ScNbO2 (space group R-3m) by PBEsol -> unit cell volume (hexagonal axes) 128.1 Å³, number of atoms in the cell 12
AgCu2PS4 (space group Pmn21) by MACE-MPA-0 (machine-learned potential) -> unit-cell volume (16 atoms) 303.3 Å³, volume per atom 18.96 Å³
hexagonal Ge2Sb2Te5 by vdW-DF3-opt2 -> volume of the unit cell (9 atoms) 270.1 Å³, volume per atom 30.01 Å³
Zr12Ag2ZnGa (space group Fm-3) by PET-MAD-S 1.6 (machine-learned potential) -> volume of the unit cell 1348 Å³, number of atoms in the cell 64
WMoS4 (space group Pc) by PET-MAD-S 1.6+D3(BJ) (machine-learned potential) -> unit-cell volume 213.5 Å³, number of formula units Z 2
MgLa3Ru (space group Pm-3m) by r2SCAN -> unit cell volume (Z = 1) 169.1 Å³
ScSbS2 (space group C2/c) by SevenNet-0 (machine-learned potential) -> unit cell volume (Z = 4) 374.3 Å³
Co2RhS4 (space group Imma) by r2SCAN -> volume of the conventional unit cell 448.8 Å³, number of atoms in the cell 28, volume per atom 16.03 Å³
CaCu2V2O8 (space group P21/c) by r²SCAN+U -> unit cell volume 677.6 Å³, number of atoms in the cell 52
TlBiO2 (space group P2/c) by rev-vdW-DF2 -> conventional cell volume 166.7 Å³, number of formula units Z 2
MoReS4 (space group P-6m2) by vdW-DF -> cell volume (6 atoms) 119.4 Å³, volume per atom 19.89 Å³
Ba2MgMoO6 (space group Fm-3m) by r²SCAN+rVV10 -> unit cell volume (40 atoms) 525.2 Å³
HfTi2 (space group P-62m) by GAM -> unit-cell volume 115.6 Å³, number of formula units Z 2
HfSnO3 (space group R3m) by r2SCAN -> volume of the unit cell (hexagonal axes, 15 atoms) 215.7 Å³
K2NiVCl6 (space group R-3) by r²SCAN+U -> unit cell volume (hexagonal axes, 30 atoms) 700.8 Å³, volume per atom 23.36 Å³
RbAg2H2F (space group I4/mmm) by optB88-vdW -> unit-cell volume 202.2 Å³, number of atoms in the cell 12